Simulation summary

[r2SCAN with HSE06 band edges] tetragonal BaTiO3 (P4mm), Ni on Ti's site (remark: further charges may be stable; By its imaginary polar vibration the perfect crystal would distort at 0 K, and these numbers are for the undistorted form): zero-phonon energy for electron capture at a centre of charge 0 = 2.32 eV, average vibrational quantum for electron capture by a centre of charge 0 = 62 meV, lower-bound estimate of the Huang–Rhys parameter S for electron trapping in charge state 0 = 18.9, classical barrier height E_b for radiationless electron capture at defect charge 0 = 0.28 eV, luminescence peak if a centre of charge 0 captures an electron radiatively = 1.15 eV
[r2SCAN meta-GGA] Y₂AgGa₂ (No. 12): unscreened plasma energy of the conduction electrons = 2.78 eV, minimum unscreened plasma energy over polarizations = 2.09 eV, energy of the lowest-lying plasmon = 13.12 eV, −ε_1/ε_2 at 633 nm = 0.30, solar absorptance of an opaque sample = 45 %, daylight transmission at 10 nm thickness = 38 %
[r2SCAN meta-GGA] Ce2Ti2O5S2 (I4/mmm): calculated band gap E_g = 0.00 eV
[r2SCAN meta-GGA] Na₂PtSe₂ (No. 36): bulk-to-shear modulus ratio = 2.48, longitudinal sound velocity = 3.12 km/s, shear wave velocity = 1.60 km/s, mean sound velocity v_m = 1.79 km/s, Debye temperature = 189 K, glass limit of κ_lat = 0.44 W/m·K